Simulation summary

| Compound | Symmetry | Method | Result |
|---|---|---|---|
| Ag2HgSnSe3S | P1 | r²SCAN+rVV10 | volume of the unit cell (8 atoms) 209.1 Å³ |
| Fe2VGa | Fm-3m | r2SCAN meta-GGA | volume of the unit cell 194.6 Å³; number of atoms in the cell 16 |
| ZrNbO4 | #115 | PET-OMat-S (machine-learned potential) | volume of the unit cell (6 atoms) 67.67 Å³ |
| Na2InAlS4 | #82 | r2SCAN meta-GGA | volume of the unit cell 389.8 Å³; number of atoms in the cell 16; volume per atom 24.36 Å³ |
| CeYAs | #139 | r2SCAN meta-GGA | volume of the unit cell (12 atoms) 289.7 Å³ |
| Nd2MnN2 | #139 | SCAN | volume of the unit cell (10 atoms) 168.4 Å³ |
| Cd2Hg2ZnTe5 | #160 | PET-OMAD-S (machine-learned potential) | volume of the unit cell (hexagonal axes) 994.3 Å³; number of formula units Z 3 |
| SrIn2O4 | Pnma | RPBE | volume of the unit cell 397.0 Å³; number of formula units Z 4; volume per atom 14.18 Å³ |